Calculated properties

CNAS (Ca3Al3NbSi2O14) was studied in DFT (r2SCAN), where its Kurtz–Perry effective second-harmonic generation coefficient dKP equals 0.57 pm/V, its max. d_SHG (all polarizations parallel) equals 0.82 pm/V and its Miller's delta equals 0.056 pm/V.
SiO2 in Cmc21 was studied in DFT (r2SCAN), where its Kurtz–Perry effective second-harmonic generation coefficient dKP equals 0.08 pm/V, its max. d_SHG (all polarizations parallel) equals 0.12 pm/V and its Miller's delta equals 0.089 pm/V.